[PET-OMat-S (machine-learned potential)] PdCo2Mn (#99): cell volume = 51.25 Å³, number of atoms in the cell = 4
[r²SCAN] Sn2PbBaO6 (#123): cell volume (10 atoms) = 138.7 Å³, volume per atom = 13.87 Å³
[r2SCAN+D3(BJ)] GaBNP (#187): cell volume = 63.09 Å³, number of atoms in the cell = 4
[LDA] Al2TaNbSe8 (Immm): cell volume = 528.5 Å³, number of formula units Z = 2
[r²SCAN] wolframite indium niobate: cell volume = 145.1 Å³, number of atoms in the cell = 12
[HSE] AlNbZrC (#186): cell volume (Z = 2) = 125.0 Å³, volume per atom = 15.62 Å³
[GGA-PBE] Tl3HgNa4 (#115): cell volume (8 atoms) = 218.5 Å³, volume per atom = 27.31 Å³
[r2SCAN+rVV10] Sn3I8Cl12 (#5): cell volume = 1690 Å³, number of formula units Z = 2
[r²SCAN] Co3GaSn5 (C2/m): cell volume (Z = 4) = 740.9 Å³, volume per atom = 20.58 Å³
[HSE] GaIr3C (#221): cell volume (5 atoms) = 66.20 Å³
[r2SCAN+rVV10] CsPd2Te3 (P-3m1): cell volume (Z = 2) = 394.4 Å³
[optB88-vdW] α-nickel(II) sulfide: cell volume (4 atoms) = 54.08 Å³
[GGA-PBEsol] Al6PdCa (#123): cell volume = 152.8 Å³, number of formula units Z = 1
[vdW-DF2] BaPbBr4 (P-1): cell volume (6 atoms) = 248.4 Å³
[PET-OMat-S (machine-learned potential)] FeNb5 (#123): cell volume (6 atoms) = 102.5 Å³
[r²SCAN] TlAu2P2 (#63): cell volume (20 atoms) = 425.2 Å³, volume per atom = 21.26 Å³